HSE06 gives TaV(PO<sub>4</sub>)<sub>3</sub> (R3c, #161) an optical dielectric constant of 3.30, a refractive index (RI) of 1.82, a birefringence of 0.053, a reflectance R (hν < E<sub>g</sub>) of 0.084 and an α<sub>el</sub> of 23.9 Å³ per formula unit.
r2SCAN predicts that Hf<sub>3</sub>Cr<sub>2</sub>GaN (Fd-3m, #227) has a mass per unit volume of 10.88 g/cm³, a formation energy ΔE<sub>cp</sub> relative to the most competing phases of 118 meV per atom, an E<sub>coh</sub> of 5.50 eV/atom and a DOS(E<sub>F</sub>) of 0.36 per eV per atom.
r2SCAN gives the Ge<sub>2</sub>Te<sub>3</sub> (0 1 -1) surface (P1, #1) a surface energy per unit area of 0.1 J m⁻².
r²SCAN+rVV10 predicts that C<sub>10</sub>H<sub>7</sub>N<sub>5</sub>O<sub>2</sub> (Cc, #9) has a bulk modulus B of 14 GPa.
LDA gives LiYRhAs (F-43m, #216) an effective mass of electrons of 0.69 m₀.
r2SCAN predicts that Sc<sub>3</sub>Mg<sub>2</sub>Zn<sub>2</sub> (C2/m, #12) has a stiffness matrix element C<sub>11</sub> of 132 GPa, a stiffness matrix element C<sub>12</sub> of 29.3 GPa, a stiffness matrix element C<sub>13</sub> of 26.6 GPa, a stiffness matrix element C<sub>22</sub> of 113 GPa, a stiffness matrix element C<sub>23</sub> of 44.6 GPa and a stiffness matrix element C<sub>33</sub> of 105 GPa.
r2SCAN gives Mg2AgAu3 (P4/mmm) a DOS at the Fermi level (SOC included) of 0.27 per eV per atom.
r2SCAN predicts that TiTaMoCo (F-43m, #216) has an unsigned on-site spin magnetic moment (Co, w/ SOC) of 1.13 μ_B.
r2SCAN gives the (10-14) surface of LaPaC2 (R-3m) a work function Φ of 2.7 eV.
r2SCAN predicts that Zr<sub>6</sub>ZnIn (P4/mmm, #123) has a mean Bader charge on zirconium atoms of 0.48 e, a mean Bader charge on zinc atoms of -1.37 e and a mean Bader charge on indium atoms of -1.51 e.
r2SCAN gives MgGa<sub>2</sub>HfN<sub>4</sub> (R-3m, #166) a mass per unit volume of 7.19 g/cm³, a formation energy ΔE<sub>cp</sub> relative to the most competing phases of 148 meV per atom and an E<sub>coh</sub> of 5.13 eV/atom.
r2SCAN gives Nb<sub>4</sub>Ni<sub>2</sub>N (Fd-3m, #227) a nearest-neighbour Nb–N distance of 2.15 Å and a nearest-neighbour Nb–Ni distance of 2.48 Å.
PBEsol gives ordered Mg<sub>0.6</sub>Zn<sub>0.4</sub>O (I4/mmm, #139) (remark: without LO-TO splitting) a highest Γ-point phonon frequency of 608 cm⁻¹.
PBEsol gives MoCo<sub>4</sub>Al<sub>3</sub> (P4/mmm, #123) a formation enthalpy of -0.4 eV/atom.
HSE06 gives chromium ditelluride (CrTe<sub>2</sub>) (P6<sub>3</sub>/mmc, #194) a calculated bandgap of 0.0 eV.
r2SCAN predicts that the (101) surface of Zr2Si (I4/mcm) (ending in Zr over Si) has a work function Φ of 3.2 eV.
r²SCAN+rVV10 predicts that C<sub>13</sub>H<sub>9</sub>ClN<sub>2</sub>O<sub>4</sub> (P-1, #2) has a carbon 2p occupation number per atom of 2.5, a centroid of the occupied C 2p PDOS (E<sub>VBM</sub> = 0) of -5.48 eV, a hydrogen 1s occupation number per atom of 0.6, a centroid of the occupied H 1s PDOS (E<sub>VBM</sub> = 0) of -6.68 eV, an oxygen 2p occupation number per atom of 4.6 and a centroid of the occupied O 2p PDOS (E<sub>VBM</sub> = 0) of -3.68 eV.
r2SCAN gives CrMnFe<sub>2</sub>N (P4/mmm, #123) an unsigned quadrupole coupling constant (QCC) of N of 0.955 MHz and a highest-frequency N NQR line of 0.716 MHz.
r2SCAN gives YPtZn (P-62m, #189) a stiffness matrix element C<sub>11</sub> of 155 GPa, a stiffness matrix element C<sub>12</sub> of 86.6 GPa, a stiffness matrix element C<sub>13</sub> of 94.9 GPa, a stiffness matrix element C<sub>33</sub> of 142 GPa and a stiffness matrix element C<sub>44</sub> of 38.1 GPa.
rev-vdW-DF2 predicts that SrSnTeO<sub>6</sub> (P312, #149) has an effective mass of electrons of 0.42 m₀.
r²SCAN+U+rVV10 predicts that Co(PF<sub>6</sub>)<sub>2</sub> (P-1, #2) has an atomic volume of 11 Å³ per atom.
r²SCAN+rVV10 predicts that TlAuH<sub>2</sub>F<sub>8</sub> (P-1, #2) has a formation enthalpy of -1.6 eV/atom.
HSE06 predicts that N replacing S in BaAu<sub>2</sub>SnS<sub>4</sub> (C222<sub>1</sub>, #20) (8c (0.22, 0.32, 0.01)) (remark: further charges may be stable) has a trap level E<sub>t</sub> − E<sub>v</sub> (-/0) of 0.23 eV and a trap depth E<sub>c</sub> − E<sub>t</sub> (-/0) of 1.24 eV.
HSE06 predicts that Hf<sub>2</sub>RhAu (P4/mmm, #123) (constrained to the Hf<sub>2</sub>RhZn lattice) has a calculated bandgap of 0.0 eV.